| Formula | Space group | Theory | Result |
|---|---|---|---|
| rhombohedral scandium(III) telluride | R-3c, rhombohedral | r2SCAN+rVV10 | electric field gradient (EFG) V_zz at scandium nuclei -0.54 ×10²¹ V/m²; quadrupole asymmetry parameter for scandium 0.00; absolute value of the nuclear quadrupole coupling constant of scandium 2.89 MHz; highest Sc NQR frequency 0.618 MHz; electric field gradient (EFG) V_zz at tellurium nuclei -9.33 ×10²¹ V/m²; quadrupole asymmetry parameter for tellurium 0.04 |
| orthorhombic CdNiPt2O6 | Cmmm, orthorhombic | r2SCAN+U | electric field gradient (EFG) V_zz at cadmium nuclei 11.8 ×10²¹ V/m²; quadrupole asymmetry parameter for cadmium 0.77; electric field gradient (EFG) V_zz at nickel nuclei -20.7 ×10²¹ V/m²; quadrupole asymmetry parameter for nickel 0.02; absolute value of the nuclear quadrupole coupling constant of nickel 81.0 MHz; highest Ni NQR frequency 40.5 MHz |
| rhombohedral Rb4HgBr6 | R-3c, rhombohedral | r2SCAN+rVV10 | electric field gradient (EFG) V_zz at bromine nuclei 17.9 ×10²¹ V/m²; quadrupole asymmetry parameter for bromine 0.15; absolute value of the nuclear quadrupole coupling constant of bromine 134 MHz; highest Br NQR frequency 67.2 MHz |
| cubic Cs3Ca4F12 | Im-3m, cubic | DFT-r2SCAN | electric field gradient (EFG) V_zz at cesium nuclei 1.99 ×10²¹ V/m²; quadrupole asymmetry parameter for cesium 0.00; absolute value of the nuclear quadrupole coupling constant of cesium 0.165 MHz; highest Cs NQR frequency 0.035 MHz; electric field gradient (EFG) V_zz at calcium nuclei 1.08 ×10²¹ V/m²; quadrupole asymmetry parameter for calcium 0.00 |
| tetragonal LaYIr2P2O2 | P4mm, tetragonal | DFT-r2SCAN | electric field gradient (EFG) V_zz at oxygen nuclei -1.50 ×10²¹ V/m²; quadrupole asymmetry parameter for oxygen 0.56; absolute value of the nuclear quadrupole coupling constant of oxygen 0.931 MHz; highest O NQR frequency 0.265 MHz |
| Ti2VO5(OH) | P21/c | r2SCAN+U | electric field gradient (EFG) V_zz at vanadium nuclei -8.85 ×10²¹ V/m²; quadrupole asymmetry parameter for vanadium 0.24; absolute value of the nuclear quadrupole coupling constant of vanadium 11.1 MHz; highest V NQR frequency 2.37 MHz; electric field gradient (EFG) V_zz at hydrogen nuclei 3.74 ×10²¹ V/m²; quadrupole asymmetry parameter for hydrogen 0.02 |
| tetragonal LaCu4Sb3 | P4/mmm, tetragonal | DFT-r2SCAN | electric field gradient (EFG) V_zz at copper nuclei -1.44 ×10²¹ V/m²; quadrupole asymmetry parameter for copper 0.79; absolute value of the nuclear quadrupole coupling constant of copper 7.64 MHz; highest Cu NQR frequency 4.20 MHz |
| orthorhombic CaAg2SiTe4 | I222, orthorhombic | r2SCAN+rVV10 | electric field gradient (EFG) V_zz at silver nuclei -11.5 ×10²¹ V/m²; quadrupole asymmetry parameter for silver 0.73; electric field gradient (EFG) V_zz at calcium nuclei -1.93 ×10²¹ V/m²; quadrupole asymmetry parameter for calcium 0.00; absolute value of the nuclear quadrupole coupling constant of calcium 1.90 MHz; highest Ca NQR frequency 0.408 MHz |
| purpurite (manganese(III) phosphate) | - | r2SCAN+U | electric field gradient (EFG) V_zz at manganese nuclei 1.97 ×10²¹ V/m²; quadrupole asymmetry parameter for manganese 0.96; absolute value of the nuclear quadrupole coupling constant of manganese 15.7 MHz; highest Mn NQR frequency 4.19 MHz; electric field gradient (EFG) V_zz at phosphorus nuclei -0.79 ×10²¹ V/m²; quadrupole asymmetry parameter for phosphorus 0.02 |
| trigonal RaSr2Sb2 | P-3m1, trigonal | r2SCAN+rVV10 | electric field gradient (EFG) V_zz at antimony nuclei 1.97 ×10²¹ V/m²; quadrupole asymmetry parameter for antimony 0.00; absolute value of the nuclear quadrupole coupling constant of antimony 25.8 MHz; highest Sb NQR frequency 7.74 MHz |
| rhombohedral Ba2IrGe | R3m, rhombohedral | r2SCAN+rVV10 | electric field gradient (EFG) V_zz at germanium nuclei 9.16 ×10²¹ V/m²; quadrupole asymmetry parameter for germanium 0.00; absolute value of the nuclear quadrupole coupling constant of germanium 43.4 MHz; highest Ge NQR frequency 7.23 MHz |
| cubic AuSbS | P2_13, cubic | DFT-r2SCAN | electric field gradient (EFG) V_zz at antimony nuclei 16.6 ×10²¹ V/m²; quadrupole asymmetry parameter for antimony 0.00; absolute value of the nuclear quadrupole coupling constant of antimony 217 MHz; highest Sb NQR frequency 65.2 MHz; electric field gradient (EFG) V_zz at sulfur nuclei 5.61 ×10²¹ V/m²; quadrupole asymmetry parameter for sulfur 0.00 |